Computed values

[r2SCAN+rVV10] LaYO2(CN2) (P21/c): magnetic moment per formula unit = 0.00 μB
[r2SCAN meta-GGA] ScPd4H2 (I4/m): magnetic moment per formula unit = 0.00 μB
[r2SCAN+rVV10] BPS3 (P2_13): magnetic moment per formula unit = 0.00 μB
[r2SCAN meta-GGA] magnesium orthosilicate (Fd-3m): net moment per formula unit = 0.00 μB
[r2SCAN meta-GGA] copper oxysulfate (Pnnm): magnetic moment per formula unit = 0.00 μB
[r2SCAN+rVV10] Sn15Cd16VAs24P8 (P1) (remark: the magnetic order is undecided): magnetic moment = 1.00 μB/formula unit
[r2SCAN meta-GGA] AcRb3F7 (Cm): total spin moment per formula unit = 1.00 μB
[r2SCAN meta-GGA] Ir4EuGe2 (Cmmm): M_tot per f.u. = 6.7 μ_B
[r2SCAN+rVV10] ScSbSe2 (P2_1/m): magnetic moment = 0.00 μB/formula unit
[GGA-PBEsol] InFe2Zr2 (P4/mbm) (remark: another spin order may be lower): magnetic moment = 2.53 μB/formula unit
[r2SCAN meta-GGA] gamma-silver(I) iodide: magnetic moment per formula unit = 0.00 μB
[r2SCAN+rVV10] Cu2Cl3 (Imm2): net moment per formula unit = 1.0 μB
[r2SCAN meta-GGA] Al7Ag6O12 (C2/m): magnetic moment = 0.00 μB per formula unit
[r2SCAN meta-GGA] FeB2 (P6/mmm): total magnetic moment = 3.29 μB/formula unit
[r2SCAN+rVV10] europium ditelluride (I4/mcm) (remark: the magnetic order is undecided): magnetic moment = 0.00 μB/formula unit
[r2SCAN+rVV10] Cd3SeS2 (Fdd2): M_tot per f.u. = 0.00 μ_B